trigonal LaSn2Ge2 in #164
functional: DFT (PBEsol)
unit cell volume (Z = 1): 129.5 Å³

monoclinic Ba4Sr3MgGe4 in #6
functional: PET-OMat-S (machine-learned potential)
unit cell volume: 421.4 Å³
number of atoms in the cell: 12
volume per atom: 35.11 Å³

cubic In3GaP4 in #215
functional: SCAN
cell volume: 193.6 Å³
number of formula units Z: 1
volume per atom: 24.21 Å³

tetragonal LiGaGeO4 in #91
functional: hybrid DFT (HSE06)
volume of the unit cell (28 atoms): 266.6 Å³

tetragonal LiZn2InO4 in #121
functional: rMS-RPBEl
cell volume V (16 atoms): 206.1 Å³

hexagonal Ge3Si3N8 in #174
functional: MACE-MPA-0 (machine-learned potential)
conventional cell volume: 162.0 Å³
number of formula units Z: 1

tetragonal Co4Ni3Pt in #123
functional: DFT (r2SCAN)
unit cell volume: 90.88 Å³
number of atoms in the cell: 8
volume per atom: 11.36 Å³

InGa2AlO6 in R-3
functional: SevenNet-l3i5 (machine-learned potential)
volume of the conventional unit cell (hexagonal axes): 326.0 Å³
number of formula units Z: 3

tetragonal LiCoAs in #129
functional: SevenNet-l3i5 (machine-learned potential)
conventional cell volume (Z = 2): 86.39 Å³

orthorhombic PbCl2
functional: r2SCAN0
volume of the conventional unit cell (Z = 4): 320.0 Å³

IrRh2CoAl4 in R-3m
functional: DFT (r2SCAN)
volume of the unit cell (hexagonal axes): 308.1 Å³
number of atoms in the cell: 24

hexagonal Na2LiTi3As3 in #193
functional: DFT (r2SCAN)
unit-cell volume (Z = 2): 314.6 Å³

orthorhombic HfTaPdSb3 in #24
functional: DFT (r2SCAN)
cell volume: 509.1 Å³
number of atoms in the cell: 24

Ca3ScNBiSb in C2/c
functional: DFT (PBEsol)
cell volume V (Z = 4): 672.4 Å³
volume per atom: 24.01 Å³

rhombohedral ScSbO3 in #160
functional: DFT (r2SCAN)
cell volume (hexagonal axes, 15 atoms): 221.8 Å³

monoclinic Hg6Se5S in #5
functional: MACE-MPA-0+D3(BJ) (machine-learned potential)
volume of the unit cell (Z = 2): 622.3 Å³

tetragonal KBiRu2O6 in #123
functional: DFT (PBEsol)
volume of the conventional unit cell (Z = 1): 118.8 Å³

Sr2Zn3Al5 in P-4m2
functional: DFT (r2SCAN)
volume of the unit cell: 210.1 Å³
number of atoms in the cell: 10

hexagonal Zr4Al3 in #191
functional: CHGNet 0.3.0 (machine-learned potential)
unit cell volume: 138.9 Å³
number of formula units Z: 1
volume per atom: 19.84 Å³

o-LiBH4
functional: PET-OMat (a learned potential that was trained on PBE), at its own relaxed structure and not DFT's
unit cell volume (24 atoms): 211.4 Å³
volume per atom: 8.810 Å³

trigonal HfW4Se10 in #164
functional: GFN1-xTB (tight binding)
unit cell volume: 290.3 Å³
number of formula units Z: 1

orthorhombic Sc2Pt3In5 in #36
functional: DFT (r2SCAN)
unit cell volume (40 atoms): 820.4 Å³
volume per atom: 20.51 Å³

tetragonal Ag6GeSO8 in #141
functional: DFT (r2SCAN)
cell volume: 890.4 Å³
number of formula units Z: 4
volume per atom: 13.91 Å³

antiperovskite InCo3N
functional: DFT (r2SCAN)
unit cell volume: 55.99 Å³
number of atoms in the cell: 5

trigonal Os5ZnB4 in #156
functional: DFT (PBE)
conventional cell volume (20 atoms): 225.6 Å³

L12 AuPd3
functional: AM05
unit-cell volume (Z = 1): 60.24 Å³

U2Os6B in Fm-3m
functional: DFT (r2SCAN)
unit-cell volume: 544.3 Å³
number of atoms in the cell: 36

hexagonal NbMo2HfS8 in #187
functional: vdW-DF-cx
volume of the unit cell: 226.1 Å³
number of formula units Z: 1

Be31PdO32 in P1
functional: DFT (r2SCAN)
volume of the unit cell: 469.1 Å³
number of formula units Z: 1

Hf4Te5S in C2/m
functional: PET-MAD-S 1.6 (machine-learned potential)
volume of the conventional unit cell (20 atoms): 525.4 Å³
volume per atom: 26.27 Å³

monoclinic TiSnPt2Se8 in #8
functional: r2SCAN+D3(BJ)
volume of the conventional unit cell: 559.7 Å³
number of formula units Z: 2

cubic RbNi2F6 in #227
functional: r2SCAN+U
volume of the conventional unit cell: 1020 Å³
number of atoms in the cell: 72